Simulation summary

crystal & space group & method & heat capacity per unit mass at constant volume and 298 K [J/g·K] \\
\hline
Sr$_2$Sn$_3$O$_8$ & C2/m & DFT (r2SCAN) & 0.386 \\
Cs$_3$Ca$_2$MgCl$_9$ & P$\bar{3}$m1 & r2SCAN+rVV10 & 0.434 \\
Cs2Sr2BiSb & P4mm & r2SCAN+rVV10 & 0.191 \\
Sr4CaTe5 & I4/mmm & r2SCAN+rVV10 & 0.237 \\
CuMg$_{30}$AlO$_{32}$ & P4/mmm & DFT (r2SCAN) & 0.883 \\
Ge3SeS2 & P21/m & r2SCAN+rVV10 & 0.391 \\
Na$_3$Ca$_3$AlSb$_4$ & P6$_3$mc & r2SCAN+rVV10 & 0.373 \\
farringtonite Mg3(PO4)2 & P21/c & DFT (r2SCAN) & 0.793 \\
Gd$_2$VO$_4$(AsO$_4$) & I$\bar{4}$m2 & DFT (r2SCAN) & 0.392 \\
barium hexathiohypodiphosphate & P2$_1$/c & r2SCAN+rVV10 & 0.407 \\
BiTeSe & C2/m & r2SCAN+rVV10 & 0.176 \\
Sr2Zn2O2TeSe & P3m1 & DFT (r2SCAN) & 0.333 \\
MgNi$_2$AsO$_6$ & P1 & r2SCAN+U & 0.572 \\
ordered Sn$_{0.5}$Si$_{0.5}$F$_3$ & C2/c & DFT (r2SCAN) & 0.594 \\
Cu$_4$TiSe$_4$ & I$\bar{4}$2m & DFT (r2SCAN) & 0.343 \\
CaBiO3 & R3 & DFT (r2SCAN) & 0.350 \\
cotunnite-type strontium hydride & Pnma & DFT (r2SCAN) & 0.461 \\
Li2GeF6 & P321 & DFT (r2SCAN) & 0.887 \\
Al$_2$CS & I$\bar{4}$2d & DFT (r2SCAN) & 0.739 \\